Simulation summary

MnAg₄Au₅ in P4/mmm by DFT-r2SCAN => hull distance 37 meV/atom, cohesive energy per atom 3.29 eV atom⁻¹, N(E_F) 0.28 per eV per atom, bare electronic specific heat coefficient γ 6.6 mJ/(mol K²), D_calc 14.07 g/cm³, E_form (SOC) -0.103 eV atom⁻¹
Ti₃Ru₂OsP₃ in Amm2 by a learned potential, harmonic, on a structure that the potential relaxed and DFT didn't => MLIP ratio of the top to the bottom of the first phonon gap (1 if gapless) 1.09, MLIP zero-point energy E_ZPE 44.3 meV/atom, S_vib (298 K, MLIP) 233.1 J/(mol K)